Calculated properties

- TaZrB4 (P6/mmm): r2SCAN meta-GGA conventional cell volume (Z = 1) 57.90 Å³, volume per atom 9.650 Å³
- YPrO3 (Pnma): r2SCAN meta-GGA conventional cell volume 301.4 Å³, number of formula units Z 4
- AlGaAsP (Cc): r2SCAN meta-GGA conventional cell volume 345.1 Å³, number of atoms in the cell 16, volume per atom 21.57 Å³
- Li2RbO3 (Imm2): DFT (PBEsol) conventional cell volume (Z = 4) 337.3 Å³
- Hg2Ge2P3Bi (C2): DFT-LDA conventional cell volume (Z = 2) 383.6 Å³
- K6O2Se (P-31m): MACE-MPA-0 (machine-learned potential) conventional cell volume (Z = 1) 298.2 Å³
- γ-WAg2O4: r2SCAN+D3 (remark: D3 may have made this false) conventional cell volume 803.6 Å³, number of formula units Z 8, volume per atom 14.35 Å³
- Ta (Im-3m): r2SCAN+D3(BJ)-ATM+SOC conventional cell volume (2 atoms) 35.86 Å³, volume per atom 17.93 Å³